Simulation summary

formula; symmetry; case; functional; remark; top optical phonon [cm⁻¹]
tetragonal YZrPt2; No. 123; -; PBEsol; without LO-TO splitting; 214
monoclinic Sr2Ag3In; No. 8; at 3 GPa; PET-MAD-S 1.6 (machine-learned potential); without LO-TO splitting; 156
rhombohedral Co2FeSnO6; No. 146; -; r2SCAN+U; without LO-TO splitting; 666
orthorhombic La2Cu2Zn; No. 71; -; PET-OMat-S (machine-learned potential); without LO-TO splitting; 172
tetragonal ordered In0.5Al0.5Au; No. 123; -; MACE-MPA-0 (machine-learned potential); "doubtful: it relaxed to a cell whose proportions differ from the given one's by over 8%; without LO-TO splitting"; 154
orthorhombic Ni3P (trinickel phosphide); No. 63; -; r2SCAN; without LO-TO splitting; 434
Ta2W2Nb; C2/m; -; PET-MAD-S 1.6 (machine-learned potential); without LO-TO splitting; 171
hexagonal BaCo2Si; No. 194; -; MACE-MPA-0 (machine-learned potential); without LO-TO splitting; 367